crystal  symmetry  theory  result
ScMgZn$_{10}$  Pmmm, #47  r2SCAN meta-GGA  elastic constant (C11) 192 GPa; elastic constant (C12) 49.2 GPa; elastic constant (C13) 44.0 GPa; elastic constant (C22) 156 GPa; elastic constant (C23) 51.3 GPa; elastic constant (C33) 152 GPa
Ba$_{2}$CrZrO$_{6}$  I4/mmm, #139  r2SCAN+U  elastic constant (C11) 323 GPa; elastic constant (C12) 106 GPa; elastic constant (C13) 94.9 GPa; elastic constant (C33) 297 GPa; elastic constant (C44) 107 GPa; elastic constant (C66) 108 GPa
Lu$_{3}$CuO$_{6}$  P-1, #2  r2SCAN meta-GGA  elastic constant (C44) 74.4 GPa; elastic constant (C55) 96.3 GPa; elastic constant (C66) 51.4 GPa; elastic constant (C14) 5.4 GPa; elastic constant (C15) -9.2 GPa; elastic constant (C16) -8.2 GPa
ZrRhPt  P6$_{3}$/mmc, #194  r2SCAN meta-GGA  elastic constant (C11) 307 GPa; elastic constant (C12) 203 GPa; elastic constant (C13) 129 GPa; elastic constant (C33) 359 GPa; elastic constant (C44) 24.6 GPa
YMgAu$_{2}$Zn$_{2}$  P-3m1, #164  r2SCAN meta-GGA  elastic constant (C11) 173 GPa; elastic constant (C12) 92.7 GPa; elastic constant (C13) 56.3 GPa; elastic constant (C33) 109 GPa; elastic constant (C44) 26.4 GPa; elastic constant (C14) -0.3 GPa
Ta$_{2}$VMo$_{6}$  C2/m, #12  r2SCAN meta-GGA  elastic constant (C44) 112 GPa; elastic constant (C55) 124 GPa; elastic constant (C66) 112 GPa; elastic constant (C15) -19.0 GPa; elastic constant (C25) 29.4 GPa; elastic constant (C35) -14.6 GPa
Ga$_{2}$Te$_{2}$S  Cc, #9  r2SCAN+rVV10  elastic constant (C46) -2.2 GPa
MnP-type IrSi  Pnma, #62  r2SCAN meta-GGA  elastic constant (C44) 132 GPa; elastic constant (C55) 105 GPa; elastic constant (C66) 100 GPa
LaAlSe$_{3}$  C2/m, #12  r2SCAN+rVV10  elastic constant (C46) 1.7 GPa
La$_{2}$ScGaO$_{6}$  P2$_{1}$/c, #14  r2SCAN meta-GGA  elastic constant (C46) 7.3 GPa
Zr$_{3}$Au$_{4}$Al$_{2}$  C2/m, #12  r2SCAN meta-GGA  elastic constant (C11) 209 GPa; elastic constant (C12) 106 GPa; elastic constant (C13) 101 GPa; elastic constant (C22) 267 GPa; elastic constant (C23) 102 GPa; elastic constant (C33) 190 GPa
Hf$_{4}$ON  P2$_{1}$/c, #14  r2SCAN meta-GGA  elastic constant (C44) 104 GPa; elastic constant (C55) 130 GPa; elastic constant (C66) 130 GPa; elastic constant (C15) 0.4 GPa; elastic constant (C25) -1.0 GPa; elastic constant (C35) -0.6 GPa
La$_{2}$AlGe$_{2}$  C2/m, #12  r2SCAN meta-GGA  elastic constant (C46) 5.7 GPa
lithium formate monohydrate (CH$_{3}$LiO$_{3}$)  -  r2SCAN+rVV10  elastic constant (C11) 50.2 GPa; elastic constant (C12) 13.0 GPa; elastic constant (C13) 34.1 GPa; elastic constant (C22) 25.1 GPa; elastic constant (C23) 12.5 GPa; elastic constant (C33) 53.2 GPa
MgPtSi$_{2}$  P2$_{1}$/m, #11  r2SCAN meta-GGA  elastic constant (C46) 2.5 GPa
SmRh2Ge2  I4/mmm  r2SCAN meta-GGA  elastic constant (C11) 225 GPa; elastic constant (C12) 110 GPa; elastic constant (C13) 97.7 GPa; elastic constant (C33) 210 GPa; elastic constant (C44) 77.6 GPa; elastic constant (C66) 101 GPa